| Compound | Symmetry | System | Theory | Remark | Result |
|---|---|---|---|---|---|
| cubic NbAu₃Se₄ | P4̄3m | - | TASK | - | hole effective mass (harmonic mean over directions) 0.469 m0 |
| hexagonal Kr | P6₃/mmc | at p = 4 GPa | LDA (VWN) | - | hole effective mass (harmonic mean over directions) 1.249 m0 |
| orthorhombic ordered Na₀.₈K₀.₂I | Immm | - | DFT-PBEsol | - | hole effective mass (harmonic mean over directions) 0.806 m0; GH 8.22 GPa; Young's modulus (Voigt–Reuss–Hill average) 20.99 GPa; Poisson's ratio from the Hill-averaged bulk and shear moduli 0.277; speed of sound (longitudinal, polycrystalline) 2.705 km/s |
| tetragonal Na₂SiMoN₄ | I4̄ | +1.5% (001) biaxial strain | AM05 | doubtful | hole effective mass (harmonic mean over directions) 1.639 m0 |
| Ge2SSe3 | Cm | - | r2SCAN+D3(BJ) | - | hole effective mass (harmonic mean over directions) 1.574 m0 |
| KLiRhF6 | P312 | - | r2SCAN+D3(BJ) | doubtful | hole effective mass (harmonic mean over directions) 7.464 m0 |
| trigonal Al₂TeO₆ | P3̄1m | (112̄0) biaxial strain, ε∥ = +3%, ε⊥ = 0 | HLE16 | doubtful | hole effective mass (harmonic mean over directions) 0.944 m0 |
| monoclinic HgPbBeSe₃ | Cm | - | DFT-PBEsol | - | hole effective mass (harmonic mean over directions) 0.671 m0 |
| trigonal PtHfS₃Te | P3m1 | - | r2SCAN+rVV10 | - | hole effective mass (harmonic mean over directions) 1.911 m0 |
| trigonal Sn₃HfS₃Se₅ | P3m1 | - | DFT (LDA) | - | hole effective mass (harmonic mean over directions) 0.730 m0 |
| cubic RhZrLiGe | F4̄3m | - | vdW-DF-C09 | - | hole effective mass (harmonic mean over directions) 0.928 m0; GH 70.43 GPa; Young's modulus (Voigt–Reuss–Hill average) 181.9 GPa; second-order elastic constant C11 199.1 GPa; second-order elastic constant C12 118.7 GPa |
| tetragonal Cd₄BeSe₅ | I4̄ | - | DFT-r2SCAN | - | hole effective mass (harmonic mean over directions) 0.293 m0 |
| ScNaCs₂Cl₆ double perovskite | Fm3̄m | -1% (001) biaxial strain | DFT-r2SCAN | doubtful | hole effective mass (harmonic mean over directions) 1.703 m0 |
| monoclinic C₄H₉PO₄S | Pc | [001] axis strained uniaxially by +3% | DFT (LDA) | - | hole effective mass (harmonic mean over directions) 1.800 m0 |
| monoclinic Ga₅InP₂As₄ | Pm | (001) biaxial strain, ε∥ = +2.4%, ε⊥ = 0 | DFT-PBEsol | doubtful: the gap is so narrow that the bands may be inverted | hole effective mass (harmonic mean over directions) 0.280 m0 |
| ScBiO4 | P2/c | - | DFT-r2SCAN | doubtful | hole effective mass (harmonic mean over directions) 2.277 m0 |
| monoclinic SnZnCu₂O₄ | C2/m | - | DFT-r2SCAN | doubtful | hole effective mass (harmonic mean over directions) 2.753 m0 |
| BaLa2HfO6 | R3 | - | rMGGAC | - | hole effective mass (harmonic mean over directions) 1.664 m0 |
| monoclinic Mo₃S₂SeTe₃ | Cm | - | SCAN+rVV10 | - | hole effective mass (harmonic mean over directions) 1.147 m0 |
| orthorhombic NbLi₃S₂Se₂ | Cmm2 | - | DFT-r2SCAN | doubtful | hole effective mass (harmonic mean over directions) 1.878 m0 |
| trigonal Ga₆N₅As | P31m | - | DFT (LDA) | - | hole effective mass (harmonic mean over directions) 0.351 m0 |
| trigonal Zn₅MgS₃Te₃ | P3m1 | uniaxial strain ∥ [112̄0]: +1.5%, transverse dimensions constant | DFT-PBEsol | - | hole effective mass (harmonic mean over directions) 0.244 m0; strain energy per atom 1.335 meV atom⁻¹; axial stress under uniaxial loading (tensile positive) 1.339 GPa |
| orthorhombic Pb₂Ge₅Se₅Te₂ | Imm2 | - | DFT-r2SCAN | - | hole effective mass (harmonic mean over directions) 0.149 m0 |
| monoclinic ZnCd₃Mg₂O₆ | C2 | - | r2SCAN+D3(BJ) | doubtful | hole effective mass (harmonic mean over directions) 1.414 m0 |
| rhombohedral Pb₂AgLiCl₆ | R3 | - | DFT-PBEsol | doubtful | hole effective mass (harmonic mean over directions) 5.952 m0 |
| hexagonal WO₃ | P6/mmm | +1% (112̄0) biaxial strain | DFT (LDA) | doubtful | hole effective mass (harmonic mean over directions) 1.752 m0 |
| InGaS2 | P3m1 | on the lattice of InGaSe2 | PBEsol+D3(BJ) | - | hole effective mass (harmonic mean over directions) 0.707 m0 |
| Cs2CdGeCl6 | Fm-3m | - | DFT-r2SCAN | - | hole effective mass (harmonic mean over directions) 0.619 m0 |
| monoclinic InAlK₂Sb₂ | Cm | periodic 3/3 multilayer | DFT-HSE06 | - | hole effective mass (harmonic mean over directions) 0.458 m0 |
| C4H10F4PbS2 | P21/c | - | r2SCAN+rVV10+SOC | doubtful | hole effective mass (harmonic mean over directions) 7.948 m0 |
| rhombohedral IrCsSe₂ | R3m | - | TM | - | hole effective mass (harmonic mean over directions) 0.864 m0 |
| orthorhombic Al₂Ga₂InSb₅ | Imm2 | - | DFT-r2SCAN | - | hole effective mass (harmonic mean over directions) 0.126 m0; GH 30.68 GPa; Young's modulus (Voigt–Reuss–Hill average) 76.87 GPa; Poisson's ratio from the Hill-averaged bulk and shear moduli 0.253; theoretical Vickers hardness (Hv, empirical model) 4.633 GPa |